Ba7H12F2 [P-6]
functional: r2SCAN
electron effective mass: 1.40 electron masses

Ba7H12Br2 [P-6]
functional: r2SCAN
volume: 20.4 Å³ per atom